Calculated properties

KNaSmNbO₅ (P4/nmm) | PBEsol (remark: other calculations of this phase find no net moment) | magnetic moment 5.00 μB/formula unit
rock-salt YBi (Fm-3m) | r²SCAN+rVV10 | magnetic moment 0.00 μB/formula unit
Ag2HgSiTe4 (I-42m) | r²SCAN | magnetic moment 0.00 μB/formula unit
YScSbSe (R3m) | r²SCAN+rVV10 | magnetic moment 0.63 μB/formula unit